1. CuAu-I ordered In0.5Ga0.5As, C at the As position adjacent to C at the As position (CAs–CAs), ordered alloy phase: HSE metastable trap level Et − Ev (2+/1+) 0.55 eV, metastable trap depth Ec − Et (2+/1+) 0.08 eV
2. α-quartz GeO2 (space group P3121), Al on Ge's site next to Al on Ge's site: r²SCAN (remark: the host may rearrange around Al_Ge–Al_Ge(0)) metastable acceptor ionization energy (0/1-) 0.62 eV
3. zinc-blende gallium arsenide, As vacancy adjacent to B at the Ga position (VAs–BGa): r²SCAN (remark: the host may rearrange around B_Ga–v_As(-1); B_Ga–v_As can rearrange into a lower defect) metastable acceptor ionization energy (0/1-) 0.72 eV
4. α-quartz SiO2 (space group P3221), As on Si's site next to a vacancy of Si: r²SCAN (remark: As_Si–v_Si(-3) may not be converged) metastable trap level Et − Ev (2-/3-) 4.27 eV, metastable trap level Et − Ev (3-/4-) 6.28 eV
5. anatase TiO2 (space group I41/amd), N on O's site next to interstitial H: HSE metastable trap level Et − Ev (5+/4+) 2.23 eV, metastable trap depth Ec − Et (5+/4+) 1.42 eV, metastable trap level Et − Ev (4+/3+) 1.89 eV, metastable trap depth Ec − Et (4+/3+) 1.76 eV, metastable trap level Et − Ev (3+/2+) 1.75 eV, metastable trap depth Ec − Et (3+/2+) 1.90 eV
6. monoclinic hafnium oxide, Zr at the Hf position adjacent to W at the Hf position (ZrHf–WHf): HSE (remark: some electrons of W_Hf–Zr_Hf(-3) may be the host's own) metastable trap level Et − Ev (2-/3-) 5.08 eV, metastable trap depth Ec − Et (2-/3-) 0.60 eV
7. HfSiO4 (space group I41/amd), N on O's site next to Y on Hf's site: r²SCAN (remark: N_O–Y_Hf(+4) may not be converged; the host may rearrange around N_O–Y_Hf(+4)) metastable trap level Et − Ev (4+/3+) 0.46 eV
8. cubic indium oxide, O vacancy adjacent to C at the O position (VO–CO): r²SCAN (remark: C_O–v_O(+6) may not be converged) metastable trap level Et − Ev (7+/6+) -0.14 eV, metastable trap level Et − Ev (6+/5+) 0.65 eV